Simulation summary

compound	space group	theory	result
Rb₂PbCrBr₆	P1̄	r2SCAN+rVV10	unit cell volume 644.4 Å³; number of atoms in the cell 20; volume per atom 32.22 Å³
MgHgSe₂	R3m	GGA-PBE	unit cell volume (hexagonal axes) 345.3 Å³; number of formula units Z 3